Simulation summary

Formula	Space group	Functional	Result
Ca₂SbCl	P3m1	GGA-PBEsol	conventional cell volume 132.4 Å³; number of formula units Z 1; volume per atom 33.11 Å³
Ruddlesden-Popper MnSr₂O₄	-	SevenNet-l3i5 (machine-learned potential)	conventional cell volume 187.6 Å³; number of formula units Z 2; volume per atom 13.40 Å³
Au₅AgFr₂S₄	P-1	BEEF-vdW	conventional cell volume 416.0 Å³; number of formula units Z 1
Pb₃STe₂	Immm	HSE	conventional cell volume 382.1 Å³; number of atoms in the cell 12
Ir₂N	P6₃/mmc	GGA-PBE	conventional cell volume (Z = 2) 72.40 Å³; volume per atom 12.07 Å³
Ca4Sb2O	P21/m	r²SCAN+rVV10	conventional cell volume (Z = 2) 386.3 Å³
Pb₄Si₄C₅Ge₃	Pm	MACE-MPA-0 (machine-learned potential)	conventional cell volume 293.8 Å³; number of formula units Z 1
CdMoTeO6	P-421m	MS2	conventional cell volume (Z = 2) 253.4 Å³
Sn₃BaO₄	Cm	rev-vdW-DF2	conventional cell volume 295.7 Å³; number of atoms in the cell 16
PtCaTe	I4₁md	r²SCAN+SOC	conventional cell volume 298.8 Å³; number of atoms in the cell 12
GaAg₂SrSi	I4mm	r²SCAN-L	conventional cell volume (10 atoms) 211.7 Å³
In₂Tl₂SbTe₃	Imm2	PET-OMat-S (machine-learned potential)	conventional cell volume (Z = 2) 509.1 Å³
Zn₅HgSe₂Te₄	P3m1	r²SCAN	conventional cell volume (Z = 1) 332.0 Å³
PtTeSe₄	C2/m	rVV10	conventional cell volume (12 atoms) 308.1 Å³
NbTaC₂	P-6m2	PET-MAD-S 1.6 (machine-learned potential)	conventional cell volume 52.34 Å³; number of formula units Z 1; volume per atom 13.09 Å³
In₃Au	P4₂/n	r²SCAN	conventional cell volume 751.0 Å³; number of formula units Z 8
HfZnY₂O₆	C2/m	r²SCAN	conventional cell volume (20 atoms) 250.5 Å³
AlGaTe3	Cc	LDA	conventional cell volume (Z = 4) 606.7 Å³
Pb₂Rh₃Li	P6/mmm	r²SCAN	conventional cell volume (Z = 1) 120.7 Å³; volume per atom 20.12 Å³
Sr3Nb2O8	R-3m	r²SCANh	conventional cell volume (hexagonal axes) 608.8 Å³; number of atoms in the cell 39; volume per atom 15.61 Å³
Au	-	r²SCAN	conventional cell volume (4 atoms) 70.30 Å³
WU₂	I4/mmm	r²SCAN	conventional cell volume 113.3 Å³; number of formula units Z 2
PdHf₂Sb₃	P-4m2	r²SCAN	conventional cell volume 132.4 Å³; number of atoms in the cell 6
AsSbSTe₂	C2/m	SevenNet-l3i5+D3(BJ) (machine-learned potential)	conventional cell volume 530.9 Å³; number of formula units Z 4